* SrEu2NpO6 (C2/m): r2SCAN+U density of states at the Fermi energy 1.03 per eV per atom, γ_bare 24.2 mJ/(mol K²), theoretical density 7.44 g/cm^3, DOS(E_F) (with SOC) 1.17 per eV per atom
* rhombohedral Sb16Te3 (R-3m, rhombohedral): r2SCAN+rVV10 energy above the hull (EAH) 2 meV atom⁻¹, E_coh 2.78 eV atom⁻¹, density of states at the Fermi energy 0.05 per eV per atom, γ_bare 2.1 mJ/(mol K²), theoretical density 6.55 g/cm^3, heat of formation with spin-orbit effects included -0.030 eV atom⁻¹
* monoclinic Ni5O6 (nickel oxide) (C2/m, monoclinic): r2SCAN+U Cv (T = 50 K) 16 J/(mol K), Cv (T = 100 K) 72 J/(mol K), Cv (T = 200 K) 165 J/(mol K), Cv (T = 298 K) 212 J/(mol K), Cv (T = 600 K) 256 J/(mol K), Cv (T = 1000 K) 267 J/(mol K)
* tetragonal Tm-Au compound TmAu4 (I4/m, tetragonal): r2SCAN meta-GGA (remark: 4f levels left out) energy above the hull (EAH) 0.0 meV atom⁻¹, density of states at the Fermi energy 0.28 per eV per atom, γ_bare 3.25 mJ/(mol K²), theoretical density 17.06 g/cm^3, heat of formation with spin-orbit effects included -0.655 eV atom⁻¹
* orthorhombic La-Mg-Ni-Pt compound La2Mg4NiPt (Amm2, orthorhombic): r2SCAN meta-GGA energy above the hull (EAH) 3 meV atom⁻¹, E_coh 3.61 eV atom⁻¹, density of states at the Fermi energy 0.55 per eV per atom, γ_bare 10.32 mJ/(mol K²), theoretical density 5.69 g/cm^3, heat of formation with spin-orbit effects included -0.470 eV atom⁻¹
* orthorhombic La-Rh-Sn compound La2RhSn4 (Amm2, orthorhombic): r2SCAN meta-GGA energy above the hull (EAH) 29 meV atom⁻¹, E_coh 4.55 eV atom⁻¹, density of states at the Fermi energy 0.53 per eV per atom, γ_bare 8.68 mJ/(mol K²), theoretical density 7.49 g/cm^3, heat of formation with spin-orbit effects included -0.788 eV atom⁻¹
* cubic EuOs4Sb12 (europium osmium antimonide) (Im-3, cubic): r2SCAN+rVV10 energy above the hull (EAH) 0.0 meV atom⁻¹, E_coh 4.35 eV atom⁻¹, density of states at the Fermi energy 0.78 per eV per atom, γ_bare 31.1 mJ/(mol K²), theoretical density 9.69 g/cm^3, heat of formation with spin-orbit effects included -0.206 eV atom⁻¹; vs observed: Sommerfeld coefficient = 135 mJ/(mol K²) (filled skutterudite)
* tetragonal Sr2As (strontium arsenide) (I4/mmm, tetragonal): r2SCAN+rVV10 lattice vibrational entropy at 50 K 23.1 J/(mol K), lattice vibrational entropy at 100 K 59.1 J/(mol K), lattice vibrational entropy at 200 K 105.9 J/(mol K), lattice vibrational entropy at 298 K 134.7 J/(mol K), lattice vibrational entropy at 600 K 186.3 J/(mol K), lattice vibrational entropy at 1000 K 224.4 J/(mol K)
* tetragonal CrRhO4 (chromium rhodium oxide) (I41md, tetragonal): r2SCAN+U energy above the hull (EAH) 1 meV atom⁻¹, density of states at the Fermi energy 0.15 per eV per atom, γ_bare 2.16 mJ/(mol K²), theoretical density 6.07 g/cm^3
* FeNi5 (Cmmm): r2SCAN meta-GGA lattice vibrational entropy at 50 K 6.0 J/(mol K), lattice vibrational entropy at 100 K 36.6 J/(mol K), lattice vibrational entropy at 200 K 106.2 J/(mol K), lattice vibrational entropy at 298 K 158.4 J/(mol K), lattice vibrational entropy at 600 K 258.0 J/(mol K), lattice vibrational entropy at 1000 K 333.6 J/(mol K)
* tetragonal Hf-Nb-Ni compound HfNbNi14 (P4/mmm, tetragonal): r2SCAN meta-GGA energy above the hull (EAH) 50 meV atom⁻¹, E_coh 5.02 eV atom⁻¹, density of states at the Fermi energy 0.69 per eV per atom, γ_bare 26.1 mJ/(mol K²), theoretical density 9.89 g/cm^3, heat of formation with spin-orbit effects included -0.147 eV atom⁻¹
* hexagonal Nb-Rh-Zn compound NbRhZn (P63/mmc, hexagonal): r2SCAN meta-GGA energy above the hull (EAH) 48 meV atom⁻¹, E_coh 4.86 eV atom⁻¹, density of states at the Fermi energy 0.76 per eV per atom, γ_bare 5.40 mJ/(mol K²), theoretical density 9.73 g/cm^3